First-principles data

According to r²SCAN+rVV10, amorphous Ti53Nb37La10 oxide (remark: a learned potential made the glass; this method failed its lab check; its conductivities tend to be low) has an Allen-Feldman thermal conductivity at 600 K of 1.08 W/m-K. At the r²SCAN level, Sr3Pd2 [P4/mbm] shows an imaginary dielectric function ε2 (interband only) at 3 eV of 7.4 and an imaginary dielectric function ε2 (interband only) at 5 eV of 2.7. According to vdW-DF, In3GaN2As2 [P3m1] has a ΔHf of -0.01 eV atom⁻¹. At the r²SCAN+U level, MnSn2O6 [P42/mnm] (at 300 K) shows a phonon thermal conductivity (κph) of 29 W/m-K, a lattice thermal conductivity κ_pure of isotopically pure material of 31 W/m-K, a lattice thermal conductivity of a polycrystal with 100 nm grains of 14 W/m-K, a lattice thermal diffusivity (D_lat) of 11 mm²/s, a ρc_v of 2.71 MJ/(m³ K) and a mode-heat-capacity-weighted average anharmonic linewidth as a percentage of frequency of 0.78. According to r²SCAN, CoIr3Ga2Al2 [Pn-3m] (remark: the magnetic order is undecided) has a maximum on-site magnetic moment of 1.15 μ_B, a net magnetization of 0.00 T, an unsigned degree of spin polarisation at EF of 0.00 % and a lowest energy among non-FM spin configurations, referenced to FM of -4 meV per magnetic atom. According to r²SCAN + SOC, tetragonal BeGeLi2S4 [I-4] has a valence-band spin splitting of 0.00 meV, a linear-in-k valence-band spin-splitting parameter of 0.06 eV Å and a spin splitting of the conduction band of 0.00 meV. According to r²SCAN, tetragonal CaO4SrTi [I4mm] has a modulus of the calcium nuclear quadrupole coupling e²Qq/h of 2.83 MHz, a frequency of the uppermost Ca NQR line of 0.606 MHz, a Ti-site Vzz of 0.41 ×10²¹ V/m², an asymmetry parameter of the electric field gradient at Ti of 0.00, a modulus of the titanium nuclear quadrupole coupling e²Qq/h of 2.45 MHz and a frequency of the uppermost Ti NQR line of 0.525 MHz. According to r²SCAN, orthorhombic In2SrZn [Cmcm] has an optical absorption per unit volume of a small spherical particle in water between 400 and 700 nm of 18 μm²/μm³ and an optical absorption per unit volume of a small spherical particle in water between 700 and 1350 nm of 6.2 μm²/μm³. According to r²SCAN with HSE06 band edges, interstitial S in SnS2 [Fd-3m] (remark: further charges may be stable) has an ε(0/1+) − Ev of 0.93 eV and an Ec − ε(0/1+) of 1.15 eV. According to RPA@r²SCAN, IrAuCu4 [Pmmm] (remark: doubtful: it includes the strain energy of another functional's geometry) has a ΔHf of 0.06 eV atom⁻¹. At the r²SCAN+rVV10 level, monoclinic AuBrCl2K4 [P2/m] shows an electron DOS mass mde of 0.88 m_e, a conduction band effective density of states Nc at room temperature of 2.1e+19 cm⁻³, an energy separation between the two lowest conduction bands of 1.02 eV, an effective mass (holes) of 2.1 m_e, a hole density-of-states effective mass of 4.0 m_e and an effective density of states for holes at room temperature of 2e+20 cm⁻³. According to r²SCAN, trigonal AcCs3O8V2 [P-3m1] has a r2SCAN band gap without spin-orbit coupling of 3.99 eV. According to r²SCAN, tetragonal Ca3Ga2Zn [P4/mmm] has an electronic density of states at the Fermi level N(EF) of 0.50 per eV per atom. According to r²SCAN shifted to the HSE06 gap + SOC, orthorhombic BrCdCs2I3 [Immm] has a na(589 nm) of 1.94, a refractive index for 589 nm light polarised parallel to the b-axis of 2.02 and a refractive index along the c axis at 589 nm of 2.03. According to r²SCAN, orthorhombic As3LaMg3 [Pnma] has an electron DOS mass mde of 0.72 m_e, a conduction band effective density of states Nc at room temperature of 1.5e+19 cm⁻³, an energy separation between the two lowest conduction bands of 0.00 eV, an effective mass (holes) of 0.55 m_e, a hole density-of-states effective mass of 1.1 m_e and an effective density of states for holes at room temperature of 2.9e+19 cm⁻³. According to r²SCAN+U, trigonal CaCl6NaPu [P-31c] has an energy above hull (E_hull) of 22 meV atom⁻¹ and a ρ of 3.32 g cm⁻³. At the r²SCAN level, tetragonal LaLi2O2PrSe2 [P4mm] shows an electron effective mass m* of 0.53 m_e. According to r²SCAN+rVV10, monoclinic As4Ba2In2Sr [C2/m] (T/K = 600) has a median phonon MFP for thermal transport of 11 nm, a median group velocity vg of the heat carriers of 1.8 km s⁻¹ and a median lifetime of heat-carrying phonons of 5.5 ps. According to r²SCAN+U, a random mixed crystal of Sr2V0.25Cr0.75O4 [I4/mmm] has an average magnitude of the local Cr spin moment (atomic spheres) of 1.84 μ_B. According to HSE06, the H_i defect in orthorhombic Ag2SSnTe2 [Cmc21] (remark: further charges may be stable) has an ε(1-/1+) − Ev of 0.52 eV and an Ec − ε(1-/1+) of 0.07 eV. According to r²SCAN, tetragonal NiPt3Sb4Sr2 [P-4m2] has an imaginary dielectric function ε2 (interband only) at 3 eV of 8.4 and an imaginary dielectric function ε2 (interband only) at 5 eV of 7.7. At the r²SCAN level, hexagonal DyInIr [P-62m] shows an electronic density of states at the Fermi level N(EF) of 0.60 per eV per atom. At the r²SCAN+rVV10 level, a ScRh3(111)/Os(0001) stack shows a work per unit area to separate the interface into two free surfaces of 5.57 J/m2, a shortest nearest-neighbor distance across the interface of 2.64 angstrom and a work function difference (ScRh3 minus Os) of -1.12 eV. At the PBEsol level, ZnNiGaAl [P4mm] shows a ΔHf of -0.20 eV atom⁻¹.